Q: What does r2SCAN give for Ga₃YGe (P2₁/m)?
A: The unit cell volume is 204.3 Å³ and the number of atoms in the cell is 10.

Q: What does r2SCAN give for Ga₃Pd (Cmcm)?
A: The unit cell volume is 264.1 Å³ and the number of atoms in the cell is 16.

Task: estimate the rigid-ion Morse (force field) result for Ti₂CaSrO₆ (I4̄2m).
Answer: unit cell volume 234.0 Å³, number of formula units Z 2 and volume per atom 11.70 Å³

Q: What does PBE0 give for rutile MgF₂?
A: The unit cell volume is 65.76 Å³ and the number of formula units Z is 2.

Q: What does PET-MAD-S 1.6 (machine-learned potential) give for Al₂NP (P3m1)?
A: The unit cell volume (4 atoms) is 59.59 Å³.

Task: estimate the r2SCAN+U result for Nb₂Ce₅O₁₂ (C2/m).
Answer: unit cell volume 576.8 Å³, number of atoms in the cell 38 and volume per atom 15.18 Å³

Task: estimate the rSCAN result for In₂CuPtTi₂ (P6̄m2).
Answer: unit cell volume 102.0 Å³ and number of formula units Z 1

Task: estimate the PBE result for ZrHf₂BC₂ (P3m1).
Answer: unit cell volume (6 atoms) 79.20 Å³

Task: estimate the r2SCAN result for Pd₄FeSc₅ (P4/mmm).
Answer: unit cell volume (10 atoms) 172.2 Å³ and volume per atom 17.22 Å³

Q: What does PBEsol give for RbTlCa6Nb16O32 (P1)?
A: The unit cell volume (56 atoms) is 728.0 Å³.

Task: estimate the r2SCAN+U result for V₃MgO₄ (C2/m).
Answer: unit cell volume (16 atoms) 158.1 Å³

Q: What does PBEsol+D3 give for Ga₂PAs (C2/m)?
A: The unit cell volume is 345.0 Å³, the number of formula units Z is 4 and the volume per atom is 21.56 Å³.

Q: What does HSE06 give for CaInCl3 (R3m)?
A: The unit cell volume (hexagonal axes, Z = 3) is 484.4 Å³ and the volume per atom is 32.29 Å³.

Q: What does r2SCAN give for SnAu₂Mg₃ (P4/mmm)?
A: The unit cell volume is 117.2 Å³ and the number of formula units Z is 1.

Q: What does HSE06 give for Zn₂Ni₄Sc₃ (C2/m)?
A: The unit cell volume is 267.9 Å³, the number of atoms in the cell is 18 and the volume per atom is 14.88 Å³.

Task: estimate the PBEsol result for Rb (I4/mmm).
Answer: unit cell volume 172.4 Å³ and number of atoms in the cell 2